Calculated properties

## Na2TbWO4(PO4) (Ibca)
HSE06 results
remark: 4f levels left out
calculated direct band gap: 6.48 eV
calculated Eg^SOC: 6.41 eV
calculated spin-orbit-corrected direct band-gap energy: 6.43 eV

## Cd₃Li₂Cl₈ (C2/m)
r²SCAN results
calculated direct band gap: 4.29 eV

## Ti₂As₂O₇ (C2/c), spin-unpolarized
r2SCAN+U+rVV10 results
calculated direct band gap: 2.95 eV

## strontium chlorate (Sr(ClO₃)₂) (Fdd2)
HSE06 results
calculated direct band gap: 7.25 eV
calculated Eg^SOC: 7.10 eV

## PdCs₂I₂Br₄ (I4/mmm)
r2SCAN+rVV10 results
calculated direct band gap: 0.86 eV
calculated Eg^SOC: 0.43 eV

## Bi₂LuO₄Br (P4/mmm)
HSE06 results
calculated direct band gap: 2.83 eV
calculated Eg^SOC: 2.15 eV
calculated spin-orbit-corrected direct band-gap energy: 2.61 eV

## GdBe₂B₅O₁₁ (Pna2₁)
HSE06 results
calculated direct band gap: 7.07 eV

## rubidium hexabromouranate(V) (RbUBr₆) (R-3)
r2SCAN+rVV10 results
calculated direct band gap: 1.56 eV
calculated Eg^SOC: 1.34 eV

## Ni₃NaO₆ (C2/m)
HSE06 results
calculated direct band gap: 2.42 eV

## Cs2HgI4 (P21/m)
HSE06 results
calculated direct band gap: 2.82 eV
calculated Eg^SOC: 2.61 eV
calculated spin-orbit-corrected direct band-gap energy: 2.61 eV

## CoAlB₃O₈H (Fmm2)
HSE06 results
calculated direct band gap: 3.61 eV

## V₂PaK₃O₈ (C2/m)
HSE06 results
calculated direct band gap: 2.63 eV
calculated Eg^SOC: 2.54 eV